DFT results

With r2SCAN meta-GGA, we obtain for NbLaO4 (P2/c, monoclinic) a vibrational entropy S_vib at T = 50 K of 7.8 J/(mol K), a vibrational entropy S_vib at T = 100 K of 30.6 J/(mol K), a vibrational entropy S_vib at T = 200 K of 81.0 J/(mol K), a vibrational entropy S_vib at T = 298 K of 123.0 J/(mol K), a vibrational entropy S_vib at T = 600 K of 213.6 J/(mol K) and a vibrational entropy S_vib at T = 1000 K of 286.8 J/(mol K).

Calculations on La3Mg2Ga9 (Immm) with r2SCAN meta-GGA yield an energy above the hull (EAH) of 32 meV atom⁻¹, an energy of cohesion of 3.48 eV atom⁻¹, a DOS at the Fermi level of 0.30 per eV per atom, an unrenormalized Sommerfeld coefficient γ_0 of 9.8 mJ/(mol K²) and a calculated density of 6.17 g/cm³.